With r²SCAN, we obtain for the rhombohedral sodium bismuth disulfide(213̄4) surface [R3̄m] a surface energy of 0.38 J/m2.
Calculations on the hexagonal Ta₂Co₃Sn(101̄0) surface [P6₃/mmc] (8.6 Å film) with HSE06 (remark: doubtful: it includes the strain energy of another functional's geometry) yield a surface energy of 2.81 J/m2.
Calculations on the hexagonal FeAl₆Si₂(101̄0) surface [P6̄2m] (5.8 Å film) with r²SCAN yield a surface energy of 0.87 J/m2.
With r2SCAN+rVV10, we obtain for the (112) surface of NaLiMgSnSe4 [I-4] a surface energy of 0.58 J/m2.
With r2SCAN+rVV10, we obtain for the tetragonal ordered InSb₀.₅As₀.₅(110) surface [P4̄m2] a surface energy of 0.71 J/m2.
With r2SCAN+rVV10, we obtain for the triclinic PtIn₇Se₂₀(110) surface [P1] a surface energy of 0.21 J/m2.
Calculations on the cubic Ra₂Si(110) surface [Fm3̄m] (11.4 Å film) with HSE12s (remark: doubtful: it includes the strain energy of another functional's geometry) yield a surface energy of 0.42 J/m2.
With r²SCAN, we obtain for the monoclinic Zn₃Al₂S₆(211̄) surface [C2] a surface energy of 0.65 J/m2.
Calculations on the rhombohedral Ca₄CdS₅(112̄0) surface [R3m] with r²SCAN yield a surface energy of 0.53 J/m2.
With r2SCAN+rVV10, we obtain for the tetragonal In₄Al₅Sb₉(211) surface [I4̄m2] (remark: may be polar) a surface energy of 0.78 J/m2.
With r²SCAN, we obtain for the monoclinic Li₆Ca₃MgP₂N₈(100) surface [Pm] (remark: may be polar) a surface energy of 1.19 J/m2.
Calculations on the tetragonal LiMg₄InSi(001) surface [P4/mmm] with r²SCAN yield a surface energy of 0.85 J/m2.
Calculations on the tetragonal Ag₁₆ScIn₇B₈S₃₂(102) surface [I4̄] with r²SCAN yield a surface energy of 0.42 J/m2.
With r²SCAN, we obtain for the monoclinic Pd₂PbBi(221̄) surface [Cm] a surface energy of 0.69 J/m2.
Calculations on the tetragonal BeZnSnGeAs₄(116) surface [I4̄] with r²SCAN yield a surface energy of 0.84 J/m2.
With r²SCAN, we obtain for the (010) surface of Rb2MgMn2ZnAs4 [C222] a surface energy of 0.30 J/m2.
With SevenNet-0 (machine-learned potential), we obtain for the orthorhombic PtNiCu₃(110) surface [Imm2] (4.2 Å film) a surface energy of 1.43 J/m2.
With r²SCAN, we obtain for the orthorhombic Gd₃TaO₄N₂(221) surface [Cmc2₁] a surface energy of 1.21 J/m2.
Calculations on the tetragonal In₄Se₅(321) surface [I4/m] with r²SCAN yield a surface energy of 0.29 J/m2.
Calculations on the spinel magnesium cobaltite(311) surface (no spin) with r²SCAN yield a surface energy of 2.19 J/m2.
Calculations on the tetragonal Tl₄TiO₄(211) surface [P4₂/n] with r2SCAN+rVV10 yield a surface energy of 0.36 J/m2.
With r2SCAN+rVV10, we obtain for the hexagonal HfSn₄Ta₃S₈(0001) surface [P6₃/mmc] a surface energy of 0.52 J/m2.
Calculations on the beta-cuprous thiocyanate(213̄0) surface [P6₃mc] (CuSCN-terminated, with CuSCN beneath) with r²SCAN yield a surface energy of 0.13 J/m2.
Calculations on the trigonal KIrS₂(112̄0) surface [P3̄m1] (11.0 Å film) with PET-MAD-S 1.6 (machine-learned potential) yield a surface energy of 0.94 J/m2.